We ran r²SCAN+rVV10 on ZnIn₂Po₄ (space group I4̄, no. 82) and found that its 6p orbital population per Po atom (occupied states) is 4.4 and its mean energy of the filled polonium 6p states measured from the valence band edge is -2.32 eV. We ran r²SCAN+U on Ti2V(PO4)3 (space group R-3c) and found that its 3d orbital population per Ti atom (occupied states) is 2.0, its mean energy of the filled titanium 3d states measured from the valence band edge is -5.20 eV, its 3d orbital population per V atom (occupied states) is 3.4, its mean energy of the filled vanadium 3d states measured from the valence band edge is -1.22 eV, its 3p orbital population per P atom (occupied states) is 1.0 and its mean energy of the filled phosphorus 3p states measured from the valence band edge is -8.01 eV.